Computed values

GGA-PBEsol predicts that huebnerite MnWO4 (remark: not the ground state) has a unit cell volume (Z = 2) of 134.2 Å³.
PET-OMat-S (machine-learned potential) gives BaSrZr2O6 (P4/mmm) a volume of the unit cell of 148.6 Å³, a number of formula units Z of 1 and a volume per atom of 14.86 Å³.
r2SCAN meta-GGA predicts that trigonal Ta3C2S2 (#156) has a volume of the conventional unit cell (7 atoms) of 103.5 Å³.
GGA-PBEsol gives hexagonal CdLi5 (#189) a cell volume (6 atoms) of 109.6 Å³.
r2SCAN+rVV10 gives trigonal Pb5Bi2S8 (#164) a volume of the unit cell of 392.2 Å³ and a number of atoms in the cell of 15.
PET-OMat-S (machine-learned potential) gives monoclinic RbAgAu2Se2 (#12) a volume of the unit cell (Z = 2) of 392.3 Å³.
r2SCAN+rVV10 gives InAsO3 (R3m) a cell volume (hexagonal axes, Z = 3) of 230.4 Å³.
r2SCAN meta-GGA gives rhombohedral Nb7Co6 (#166) a volume of the unit cell (hexagonal axes) of 549.9 Å³, a number of atoms in the cell of 39 and a volume per atom of 14.10 Å³.
GGA-PBEsol predicts that tetragonal Cs2SrF4 (#139) has a volume of the conventional unit cell of 328.0 Å³, a number of formula units Z of 2 and a volume per atom of 23.43 Å³.
r2SCAN+rVV10 predicts that orthorhombic V9Cu (#65) has a unit cell volume (20 atoms) of 259.2 Å³ and a volume per atom of 12.96 Å³.
CHGNet 0.3.0 (machine-learned potential) predicts that bronze-phase TiO2 has a unit-cell volume (Z = 8) of 293.8 Å³.
r2SCAN meta-GGA gives rhombohedral Sc3GaAl3N7 (#160) a unit cell volume (hexagonal axes, 42 atoms) of 411.2 Å³ and a volume per atom of 9.791 Å³.
r2SCAN+D3(BJ) gives trigonal TaSn3S7Te (#156) a volume of the unit cell of 270.9 Å³, a number of formula units Z of 1 and a volume per atom of 22.57 Å³.
HSE06 hybrid DFT predicts that NbAl (P63/mmc) has a conventional cell volume (4 atoms) of 68.79 Å³.
PET-MAD-S 1.6 (machine-learned potential) gives SnSi2N4 (Pm) a volume of the conventional unit cell of 169.1 Å³ and a number of formula units Z of 2.
DFT-LDA gives monoclinic LaCN2Cl (#11) a unit-cell volume of 152.2 Å³ and a number of atoms in the cell of 10.
TM gives tetragonal HgTa2O6 (#136) a unit-cell volume (18 atoms) of 232.1 Å³.
PBEsol0 predicts that triclinic LaYO4 (#1) has a unit cell volume (12 atoms) of 164.7 Å³.
mBEEF predicts that NaKS (P4/nmm) has a cell volume of 166.7 Å³, a number of atoms in the cell of 6 and a volume per atom of 27.79 Å³.
GGA-PBEsol gives tetragonal WRuIr2 (#119) a cell volume V of 113.7 Å³ and a number of atoms in the cell of 8.
r2SCAN meta-GGA predicts that MgHgSiGeAs4 (I-4) has a volume of the unit cell of 389.2 Å³ and a number of formula units Z of 2.
MEAM (force field) gives tetragonal V8Pd (#139) a unit-cell volume of 252.8 Å³ and a number of atoms in the cell of 18.
PET-OMat-S (machine-learned potential) gives orthorhombic Pb2ZnSe3 (#71) a volume of the conventional unit cell of 317.2 Å³, a number of formula units Z of 2 and a volume per atom of 26.43 Å³.
r2SCAN meta-GGA predicts that Mg3HgTe4 (P-43m) has a conventional cell volume of 273.4 Å³, a number of atoms in the cell of 8 and a volume per atom of 34.18 Å³.